Computed values

Compound, Space group, Method, Result
CdZnTe2 (100) [zincblende (110)] grown on SnTe (110), -, r2SCAN+rVV10, separation work 0.621 J/m²; minimum interfacial distance 2.88 angstrom; interface dipole potential 0.175 eV
rhombohedral NbNaN2, R-3m, HSE06, computed bandgap 1.91 eV